According to TM, TiMn2Ga (P4/mmm) (remark: doubtful) has a total spin moment of 3.0 μB/formula unit.
At the r2SCAN level, monoclinic Sr₂(SeO₃)(SeO₄) (P2₁, No. 4) shows a total spin moment of 0.00 μB/formula unit.
At the PBEsol level, orthorhombic Fe₄STe₃ (Fmm2, No. 42) (remark: another spin order may be lower) shows a total spin moment of 7.06 μB/formula unit.
At the PBEsol+SOC level, rhombohedral MnPt₃O₈ (R-3m, No. 166) (remark: not the ground state) shows a total spin moment of 2.99 μB/formula unit.
At the HSE06 level, tetragonal Sc₄RhIn (P4/mmm, No. 123) (remark: another spin order may be lower) shows a total spin moment of 2.62 μB/formula unit.
According to PBEsol, green phase BaSm₂CuO₅ (remark: in its own antiferromagnetic order; 4f moments left out) has a total spin moment of 0.00 μB/formula unit.
According to r2SCAN+rVV10, trigonal Li₃YBi₂ (P-3m1, No. 164) has a total spin moment of 0.00 μB/formula unit.
According to r2SCAN, ZrCo (Cmcm) has a total spin moment of 0.00 μB/formula unit.
At the r2SCAN level, monoclinic Ag₂Zn₂SiO₅ (Pc, No. 7) shows a total spin moment of 0.00 μB/formula unit.
At the r2SCAN+U+rVV10 level, triclinic CoSnF₄ (P-1, No. 2) shows a total spin moment of 0.00 μB/formula unit.
At the PBE+U level, orthorhombic MnCrFeO₄ (Imma, No. 74) shows a total spin moment of 3.00 μB/formula unit.
At the r2SCAN+rVV10 level, HgReCl6 (R3) shows a total spin moment of 0.00 μB/formula unit.
At the PBEsol level, orthorhombic SrMn₂P₂ (Fmmm, No. 69) (remark: another spin order may be lower) shows a total spin moment of 2.72 μB/formula unit.
According to r2SCAN, orthorhombic BaEuGa₄O₈ (Imm2, No. 44) has a total spin moment of 6.88 μB/formula unit.
At the r2SCAN level, monoclinic Cr₂P₂VO₈ (P2₁/c, No. 14) shows a total spin moment of 0.00 μB/formula unit.
At the r2SCAN+U+rVV10 level, orthorhombic MnFeO₂(OH) (Pmmn, No. 59) shows a total spin moment of 0.00 μB/formula unit.